DFT results

We ran r2SCAN on AuRbF2 (P63/mmc) and found that its m_e* in the ab plane is 1.7 m_0 and its electron effective mass along [001] is 0.70 m_0. When CsAlBP2O9H (P21/c) is calculated with r2SCAN, the effective electron mass at 18° to the c direction is 0.61 m_0, the m_e* along b is 0.68 m_0 and the electron eff. mass (18° off the (100) normal) is 0.69 m_0. We ran r²SCAN+rVV10 on Sc2Tl2TeS6 (C2/m) and found that its m_e* along b is 0.23 m_0, its m_e* at 3° from [101] is 0.31 m_0 and its m_e* at 13° from [10−1] is 1.2 m_0. We ran r2SCAN on Mg2BaF8 (C2/m) and found that its electron effective mass along [001] is 3.6 m_0. When MnCdKCl5 (C2/c) is calculated with r²SCAN+U+rVV10, the effective electron mass at 16° to the c direction is 0.48 m_0, the m_e* along b is 0.65 m_0 and the electron eff. mass (16° off the (100) normal) is 0.68 m_0. We ran r²SCAN+rVV10 on C10H19Cl2N5O2 (P21) and found that its m_e* along b is 5.2 m_0. We ran r2SCAN on Na3PaNb2N6 (C2/m) and found that its m_e* along b is 0.34 m_0, its m_e* at 15° from [101] is 1.4 m_0 and its effective electron mass at 25° to the c direction is 11 m_0. When GeTaP3O12 (R3c) is calculated with r2SCAN, the m_e* in the ab plane is 3.2 m_0 and the electron effective mass along [001] is 3.0 m_0. When CrAt2 (C2/m) is calculated with r²SCAN+rVV10, the m_e* along b is 0.73 m_0, the m_e* at 6° from [101] is 0.93 m_0 and the m_e* at 6° from [10−1] is 1.4 m_0. We ran r²SCAN+rVV10 on C13H10N2O6S (P-1) and found that its effective electron mass along a direction 4° from [010] is 2.7 m_0 and its electron eff. mass (11° off the (100) normal) is 11 m_0. We ran r²SCAN+rVV10 on C13H13ClN2O2 (P21) and found that its m_e* along b is 2.3 m_0, its electron effective mass along a direction 3° from [100] is 6.2 m_0 and its electron effective mass m_e* at 3° from the (001) normal is 31 m_0. We ran r²SCAN+rVV10 on C14H19NO3 (P21) and found that its m_e* along b is 9.9 m_0 and its electron effective mass along a direction 2° from [100] is 41 m_0. When MnOs2O8 (P-1) is calculated with r²SCAN+rVV10, the m_e* at 10° from [01−1] is 0.61 m_0, the m_e* at 11° from [011] is 1.5 m_0 and the electron effective mass along a direction 3° from [100] is 17 m_0. We ran r²SCAN+rVV10 on Sr(NH3)2I2 (C2/m) and found that its m_e* at 25° from [10−1] is 0.33 m_0, its m_e* at 17° from [101] is 0.41 m_0 and its m_e* along b is 0.45 m_0. We ran r²SCAN+rVV10 on Cs3TlMg2Br8 (P-3m1) and found that its m_e* in the ab plane is 1.5 m_0 and its electron effective mass along [001] is 3.5 m_0. When Ti2LaNaO6 (R3) is calculated with r2SCAN, the m_e* in the ab plane is 1.2 m_0 and the electron effective mass along [001] is 1.0 m_0. We ran r2SCAN on Ca6AsP2N (P21/c) and found that its electron effective mass m_e* at 6° from the (001) normal is 0.63 m_0 and its effective electron mass m*_e (⊥ to that direction) is 0.44 m_0. When C7H13Cl2N3OPt (P-1) is calculated with r²SCAN+rVV10, the m_e* at 21° from [101] is 2.8 m_0 and the m_e* at 2° from [10−1] is 5.3 m_0. When PdCs3Cl7 (P4/mbm) is calculated with r²SCAN+rVV10, the electron effective mass along [001] is 2.0 m_0. We ran r²SCAN+U on WNiO4 (C2/m) and found that its electron effective mass along [001] is 0.98 m_0, its effective mass of electrons normal to the (100) plane is 20 m_0 and its m_e* along b is 22 m_0. When BiLaO3 (Pnma) is calculated with r2SCAN, the electron m* (∥ a) is 1.1 m_0, the electron effective mass along [001] is 1.2 m_0 and the m_e* along b is 2.0 m_0. When CaRbBrCl2 (P4/mmm) is calculated with r²SCAN+rVV10, the m_e* in the ab plane is 0.41 m_0 and the electron effective mass along [001] is 0.42 m_0. When CoRb2I4 (P21/m) is calculated with r²SCAN+U+rVV10, the effective electron mass at 15° to the c direction is 14 m_0 and the m_e* along b is 48 m_0. When PuRa2S6 (P42/nmc) is calculated with r²SCAN+rVV10, the m_e* in the ab plane is 30 m_0. When C14H15NO (Pc) is calculated with r²SCAN+rVV10, the m_e* along b is 0.79 m_0 and the electron effective mass along [001] is 2.5 m_0. When SnCu3Cs2F12 (R-3m) is calculated with r2SCAN, the m_e* in the ab plane is 2.6 m_0. When Au2KSbS4 (I222) is calculated with r²SCAN+rVV10, the electron m* (∥ a) is 0.91 m_0, the m_e* along b is 1.1 m_0 and the electron effective mass along [001] is 1.4 m_0. When PaBaRbO4 (I4mm) is calculated with r2SCAN, the m_e* in the ab plane is 28 m_0. We ran r²SCAN+rVV10 on LiTlPbCl6 (P-31c) and found that its m_e* in the ab plane is 1.9 m_0 and its electron effective mass along [001] is 2.0 m_0. We ran r²SCAN+rVV10 on Pu2CdTl3S6 (C2/m) and found that its m_e* along b is 5.4 m_0. When SrMnPtO6 (P312) is calculated with r2SCAN, the m_e* in the ab plane is 2.0 m_0. When CuLiNaF4 (Imma) is calculated with r2SCAN, the m_e* along b is 4.2 m_0 and the electron effective mass along [001] is 17 m_0.